First-principles data

AlCr2VO6 (space group R3) by r²SCAN+U → quadrupole coupling size (V) 10.3 MHz, highest NQR line (V) 2.20 MHz
MoSnO4 (space group #109) by r2SCAN meta-GGA → vibrational free energy (50 K) 69 meV/atom, vibrational free energy (100 K) 68 meV/atom, vibrational free energy (200 K) 61 meV/atom, vibrational free energy (298 K) 46 meV/atom, vibrational free energy (600 K) -33 meV/atom, vibrational free energy (1000 K) -194 meV/atom
Al3B3N4As2 (space group P3m1) by r²SCAN+rVV10 → lattice constant a 2.950 Å, lattice constant c 17.95 Å, density 3.919 g/cm³, mean distance to the nearest neighbour 1.763 Å, shortest distance from As to its first shell of neighbours 1.943 Å, longest distance from As to its first shell of neighbours 2.023 Å
Ca2TlCs2F7 (space group #139) by r2SCAN meta-GGA → hole mass (in the ab plane) 1.7 m_e
ZrPbO4 (space group #88) by ensemble Monte Carlo (on r²SCAN's valleys corrected by HSE06) (remark: with imaginary phonons left out) → mean velocity of electrons over their first 50 nm at 100 kV/cm 0.57 10⁷ cm/s, drift velocity of electrons at 100 kV/cm 0.59 10⁷ cm/s
AlCu4Co2 (space group #12), (001) plane strained biaxially by -1% by GAM → net moment 0.40 μB per atom
ZrSeS (space group P3m1), carriers: electrons by HSE06 with spin-orbit coupling where it matters, over all directions → mean electron mass 0.67 electron masses
AuHgNaSe2 (space group #49) by r²SCAN+rVV10 → electron mass (along b) 0.27 m_e, electron mass (along c) 0.29 m_e, electron mass (along a) 0.87 m_e
In2FeLa6 (space group #189) by r2SCAN meta-GGA → field gradient Vzz (Fe) -6.24 ×10²¹ V/m², field gradient's asymmetry (Fe) 0.12, field gradient Vzz (In) 2.05 ×10²¹ V/m², field gradient's asymmetry (In) 0.10, quadrupole coupling size (In) 38.4 MHz, highest NQR line (In) 6.39 MHz
GaSI (space group #29), P atom occupying a S lattice site by the study of a defect (r²SCAN+rVV10, against HSE06's band edges) → defect's formation energy in mid-gap, under the growth that favours it 0.60 eV
TiZn2F8 (space group #12), conduction-band electrons by HSE06 + SOC (remark: The electrons are so heavy that they may hop rather than move in bands, which the calculation assumes) → Seebeck coefficient at 600 K (doping 1e+18 per cm³) -799 μV/K, Seebeck coefficient at 600 K (doping 1e+19 per cm³) -601 μV/K, Seebeck coefficient at 600 K (doping 1e+20 per cm³) -403 μV/K, Seebeck coefficient at 600 K (doping 1e+21 per cm³) -209 μV/K
NaFe3S2O14H6 (space group #5) by r²SCAN+U (remark: without LO-TO splitting) → top optical phonon 3579 cm⁻¹